{"compound": "Cu2NaKTe2", "space_group": "No. 164", "method": "DFT-HSE06", "calculated smallest direct band-gap energy Eg,dir [eV]": 1.73}
{"compound": "AgSH", "space_group": "No. 19", "method": "DFT-HSE06", "calculated smallest direct band-gap energy Eg,dir [eV]": 2.28}
{"compound": "KCN", "space_group": "R3m", "method": "DFT-HSE06", "calculated smallest direct band-gap energy Eg,dir [eV]": 7.45}
{"compound": "NiCuPbF6", "space_group": "No. 4", "method": "DFT-r2SCAN", "calculated smallest direct band-gap energy Eg,dir [eV]": 1.35}
{"compound": "NbRb2O3F", "space_group": "No. 107", "method": "DFT-HSE06", "calculated smallest direct band-gap energy Eg,dir [eV]": 3.88}
{"compound": "LiNa2SbSe3", "space_group": "No. 198", "method": "r2SCAN+rVV10", "calculated smallest direct band-gap energy Eg,dir [eV]": 2.36}
{"compound": "PtK2C2", "space_group": "No. 164", "method": "DFT-HSE06", "calculated smallest direct band-gap energy Eg,dir [eV]": 1.66}
{"compound": "K2S3", "space_group": "No. 36", "method": "r2SCAN+rVV10", "calculated smallest direct band-gap energy Eg,dir [eV]": 1.62}
{"compound": "BiAsO4", "space_group": "I41/a", "method": "DFT-HSE06", "calculated smallest direct band-gap energy Eg,dir [eV]": 4.59, "calculated Eg (with SOC) [eV]": 3.87, "density ρ [g/cm3]": 7.63, "energy relative to the most stable decomposition products [meV per atom]": 17, "measured": "density 7.64 g/cm³ (tetrarooseveltite, scheelite type, from X-ray cell)"}
{"compound": "ferroelectric RbH2PO4", "space_group": "No. 43", "method": "r2SCAN+rVV10", "calculated smallest direct band-gap energy Eg,dir [eV]": 6.05}
{"compound": "SnAg2BaS4", "space_group": "No. 121", "method": "DFT-HSE06", "calculated smallest direct band-gap energy Eg,dir [eV]": 2.37, "density ρ [g/cm3]": 4.91, "measured": "SnAg2BaS4 (orthorhombic, I222): density 4.99 g/cm³ (single crystal, X-ray density)"}
{"compound": "MoHg2O4", "space_group": "No. 13", "method": "DFT-HSE06", "calculated smallest direct band-gap energy Eg,dir [eV]": 3.16}